Calculated properties

formula; space group; functional; remark; highest phonon wavenumber at q = 0 (without LO–TO splitting) [1/cm]
NiTa4P; P4/mcc; r2SCAN; without LO-TO splitting; 382